| formula | symmetry | system | theory | remark | midgap formation energy [eV] |
|---|---|---|---|---|---|
| BiSb3Te6 | R-3m | N on Te's site, site 18h at 0.16 0.84 0.12, in the growth that favours it most | r2SCAN+rVV10 with HSE06 band edges | - | 2.82 |
| alphaII-oxovanadium(V) phosphate | - | vanadium self-interstitial, at the defect's most favorable μ limit | r2SCAN+rVV10 with HSE06 band edges | further charges may be stable | 0.65 |
| GaPoBr | P2_1/c, #14 | Si dopant on a Ga site, at the defect's most favorable μ limit | r2SCAN+rVV10 with HSE06 band edges | - | 0.79 |
| BaHfN2 | P4/nmm | interstitial N, in the growth that favours it most | r2SCAN with HSE06 band edges | further charges may be stable | 2.58 |